Computed values

According to HSE06, a N-site vacancy in Mg$_{3}$MoN$_{4}$ (Pmn2$_{1}$) (Wyckoff 4b, (x, y, z) = (0.23, 0.68, 0.6)) (remark: further charges may be stable) has an ε(2+/1+) − E$_{v}$ of 0.78 eV, an E$_{c}$ − ε(2+/1+) of 3.47 eV, an ε(1+/0) − E$_{v}$ of 3.07 eV, an E$_{c}$ − ε(1+/0) of 1.19 eV, an ε(0/1-) − E$_{v}$ of 3.63 eV and an E$_{c}$ − ε(0/1-) of 0.62 eV.

According to DD-RSH-CAM, F on the Te site in Cd$_{3}$TeS$_{2}$ (Fdd2) has an ε(1+/1-) − E$_{v}$ of 1.96 eV and an E$_{c}$ − ε(1+/1-) of 0.13 eV.

At the r2SCAN level, Zr$_{3}$CoZn (C2/m) shows a Co-site V$_{zz}$ of 6.73 ×10²¹ V/m², a Co-site field-gradient asymmetry parameter of 0.28, an abs(C$_{Q}$) for Co of 68.3 MHz, a max. NQR freq. (Co) of 14.5 MHz, a Zn-site V$_{zz}$ of 1.83 ×10²¹ V/m² and a Zn-site field-gradient asymmetry parameter of 0.51.

According to r2SCAN, AgZnAl (Imm2) has an absorption cross section per unit volume of a small sphere in water from 400 to 700 nm of 9.7 μm²/μm³ and an absorption cross section per unit volume of a small sphere in water from 700 to 1350 nm of 2.2 μm²/μm³.

At the r²SCAN+rVV10 level, MnSb$_{4}$S$_{7}$ (C2/m) shows a n(Mn 3d) per atom summed over filled states of 5.3, a centre of gravity of the occupied Mn 3d states with respect to the top of the valence band of -3.05 eV, a n(Sb 5s) per atom summed over filled states of 1.9, a centre of gravity of the occupied Sb 5s states with respect to the top of the valence band of -8.55 eV, a n(Sb 5p) per atom summed over filled states of 2.3 and a n(S 3p) per atom summed over filled states of 4.7.

At the r²SCAN+rVV10 level, a (110)-oriented kesterite-type Cu$_{2}$ZnSiTe$_{4}$ surface (remark: may be polar) shows a surface energy per unit area of 0.55 J/m2.

According to r2SCAN, Mg2Ir5B2As (P4/mbm) has an elastic modulus c$_{11}$ of 356 GPa, an elastic modulus c$_{12}$ of 163 GPa, an elastic modulus c$_{13}$ of 160 GPa, an elastic modulus c$_{33}$ of 401 GPa, an elastic modulus c$_{44}$ of 85.2 GPa and an elastic modulus c$_{66}$ of 113 GPa.

According to HSE06 + spin-orbit coupling, hole transport in löllingite (FeAs$_{2}$) has a Seebeck coefficient S at room temperature and doping concentration 1e+18 cm⁻³ of 468 μV K⁻¹, a Seebeck coefficient S at room temperature and doping concentration 1e+19 cm⁻³ of 274 μV K⁻¹ and a Seebeck coefficient S at room temperature and doping concentration 1e+20 cm⁻³ of 126 μV K⁻¹.